Simulation summary

MgPb2SSe2 (Imm2)
functional: PBEsol
conventional cell volume: 298.4 Å³
number of atoms in the cell: 12

B2CrF8 (C2/c)
functional: r2SCAN+U
conventional cell volume: 533.7 Å³
number of atoms in the cell: 44

Si2WZr2 (P4/mbm)
functional: r²SCAN
conventional cell volume: 170.3 Å³
number of atoms in the cell: 10

RuSb (Pnma)
functional: r²SCAN
conventional cell volume: 148.0 Å³
number of atoms in the cell: 8
volume per atom: 18.50 Å³

chalcopyrite AgGaTe2
functional: r²SCAN
conventional cell volume: 491.2 Å³
number of atoms in the cell: 16

Al3NbPd6Ta2 (Cmmm)
functional: PBEsol
conventional cell volume: 356.6 Å³
number of atoms in the cell: 24

AsN2O2Sb (P1)
functional: PBEsol
conventional cell volume: 104.6 Å³
number of formula units Z: 1
volume per atom: 17.44 Å³

NiSn2 (Pnma)
functional: PBEsol
conventional cell volume (Z = 4): 235.1 Å³
volume per atom: 19.59 Å³

Cl3La2 (I4/mmm)
functional: r2SCAN+rVV10
conventional cell volume (Z = 2): 244.2 Å³
volume per atom: 24.42 Å³

NiPdV4 (Cmmm)
functional: SevenNet-l3i5 (machine-learned potential)
conventional cell volume: 159.4 Å³
number of atoms in the cell: 12

ordered SnS0.5Se0.25Te0.25 (Pmmm)
functional: PBEsol
conventional cell volume: 210.0 Å³
number of atoms in the cell: 8

O20P5Rb3Ti3 (Pca2_1)
functional: r²SCAN
conventional cell volume: 1720 Å³
number of formula units Z: 4